Simulation summary

trigonal Ti₂Co₄Al₃ (P3̄m1) | DFT (r2SCAN) | mean Bader basin volume V_Bader of Ti 9.6 Å^3 | mean Bader basin volume V_Bader of Co 17.4 Å^3 | mean Bader basin volume V_Bader of Al 8.8 Å^3
dhcp Gd (P63/mmc) | DFT (r2SCAN) | DOS at the Fermi level 0.64 per eV per atom
Th7Pt3 (P63mc) | DFT (r2SCAN) | density of states at the Fermi energy including spin-orbit interaction 1.05 per eV per atom
tetragonal BaIr₄Sn₆ (I4̄2m) | DFT (r2SCAN) | DOS at the Fermi level 0.21 per eV per atom